Calculated properties

crystal; space group; method; ρ_calc [g/cm3]; average nearest-neighbor distance [Å]; lattice parameter a [Å]; lattice constant b [Å]; lattice parameter c [Å]; mean bond length between the Cu site and its 3 nearest neighbours [Å]
K7CuO4; Imm2; r2SCAN; 2.438; 2.366; 7.893; 8.752; 7.913; 2.053